Computed values

| Crystal | Space group | Theory | Net moment [μB per atom] |
|---|---|---|---|
| HfGa5Al2B4 | P-3m1 | DFT-PBEsol | 0.00 |